First-principles data

Compound, Space group, Functional, Result
orthorhombic MgGe2O5, No. 63, rigid-ion Morse (force field), unit cell volume 344.5 Å³; number of formula units Z 4
half-Heusler PbPdZr, -, hybrid DFT (HSE06), conventional cell volume (Z = 4) 264.1 Å³
orthorhombic MnReV6, No. 65, PET-OMat-S (machine-learned potential), unit-cell volume (16 atoms) 211.0 Å³
4H-ZnS, No. 186, DFT (r2SCAN), conventional cell volume 156.6 Å³; number of atoms in the cell 8
tetragonal Sc2AsSe, No. 123, DFT (r2SCAN), volume of the conventional unit cell (Z = 1) 81.48 Å³; volume per atom 20.37 Å³
half-Heusler NiScSb, -, PBEsol+SOC, unit-cell volume 220.0 Å³; number of atoms in the cell 12
orthorhombic AuPd5Nb6, No. 71, DFT (r2SCAN), cell volume V (Z = 2) 390.7 Å³; volume per atom 16.28 Å³
MgZnO2, P-4m2, PET-OMat-S (machine-learned potential), conventional cell volume 98.60 Å³; number of formula units Z 2
tetragonal Tl2CuPS2, No. 119, DFT-PBEsol, conventional cell volume 282.2 Å³; number of atoms in the cell 12
tetragonal NiMgBN, No. 129, DFT (r2SCAN), unit cell volume 79.36 Å³; number of formula units Z 2
tetragonal TiHfSr2O6, No. 123, DFT-PBEsol, unit cell volume 128.4 Å³; number of formula units Z 1
Cd2SnSiN4, I-4, DFT (r2SCAN), unit cell volume 217.3 Å³; number of atoms in the cell 16